Computed values

| formula | space group | theory | result |
|---|---|---|---|
| YZnAsO | R-3m | DFT (r2SCAN) | bulk elastic modulus 98 GPa |
| Na₂Mg₂US₆ | C2/m, #12 | DFT (r2SCAN) | cell volume per atom 22.1 Å3/atom |
| N2O | Pnma | evGW0@PBEsol | calculated direct gap E_g,dir 11.39 eV |
| MgNiCu₂ | P4/mmm, #123 | DFT (r2SCAN) | formation energy from the elements -0.06 eV per atom |